Computed values

## AlCo2Ga (Fm-3m)
r2SCAN results
unit-cell volume: 181.8 Å³
number of atoms in the cell: 16